| Formula | Space group | Method | Result |
|---|---|---|---|
| SrPdAuAl2 | P4/nmm | DFT (r2SCAN) | product of resistivity and electron mean free path along the least favourable axis 25.1 ×10⁻¹⁶ Ω m² |
| In4SnBi4 | I4/m | r2SCAN+rVV10 | product of resistivity and electron mean free path along the least favourable axis 11.8 ×10⁻¹⁶ Ω m² |
| ordered V3Ge0.75Si0.25 | Pmmm | DFT (r2SCAN) | product of resistivity and electron mean free path along the least favourable axis 12.0 ×10⁻¹⁶ Ω m²; transport spin polarization -12 % |
| BaCa5Zn6 | Cmmm | DFT (r2SCAN) | product of resistivity and electron mean free path along the least favourable axis 21.1 ×10⁻¹⁶ Ω m² |
| Au6GaSb2 | C2/m | DFT (r2SCAN) | product of resistivity and electron mean free path along the least favourable axis 20.2 ×10⁻¹⁶ Ω m² |
| Y3PtO | Cmcm | DFT (r2SCAN) | product of resistivity and electron mean free path along the least favourable axis 60.1 ×10⁻¹⁶ Ω m² |
| SrPdSnGe2 | I4mm | DFT (r2SCAN) | product of resistivity and electron mean free path along the least favourable axis 20.3 ×10⁻¹⁶ Ω m² |
| Ca2NiZn2 | C2/m | DFT (r2SCAN) | product of resistivity and electron mean free path along the least favourable axis 23.7 ×10⁻¹⁶ Ω m² |
| Ti3SiC | Pnma | DFT (r2SCAN) | product of resistivity and electron mean free path along the least favourable axis 39.6 ×10⁻¹⁶ Ω m² |
| Zr3S | I-4 | DFT (r2SCAN) | product of resistivity and electron mean free path along the least favourable axis 36.1 ×10⁻¹⁶ Ω m² |
| Ti3TaRu2 | P4/mmm | DFT (r2SCAN) | product of resistivity and electron mean free path along the least favourable axis 18.3 ×10⁻¹⁶ Ω m² |
| Mg2Ir3P | R-3m | DFT (r2SCAN) | product of resistivity and electron mean free path along the least favourable axis 24.3 ×10⁻¹⁶ Ω m² |